First-principles data

CaCuCrS3 in P2_1/m, (001) slab, S-terminated, with S and Cr beneath
functional: r2SCAN
unoccupied surface-state position below the conduction band edge: 0.48 eV
isotropic surface stress f (tensile positive): 1.9 N/m